Simulation summary

Ga4GeO8(20-1) [C2/m] covered by BN(0001) [P6_3/mmc]; r2SCAN+rVV10 with HSE06 band edges; valence-band edge of BN above that of Ga4GeO8: 3.45 eV; conduction-band edge of BN above that of Ga4GeO8: 4.72 eV